Computed values

C₁₁H₁₁Br₂N₂Sb (P2₁/m, #11)
functional: r²SCAN+rVV10
mean Bader effective charge QB of N: -1.36 e
mean Bader effective charge QB of H: 0.09 e
mean Bader effective charge QB of C: 0.14 e
mean Bader effective charge QB of Sb: 1.45 e
mean Bader effective charge QB of Br: -0.65 e

C₅H₈LiNO₄ (P2₁2₁2₁, #19)
functional: r²SCAN+rVV10
mean Bader effective charge QB of Li: 0.90 e
mean Bader effective charge QB of C: 0.72 e
mean Bader effective charge QB of O: -1.31 e
mean Bader effective charge QB of N: -1.32 e
mean Bader effective charge QB of H: 0.26 e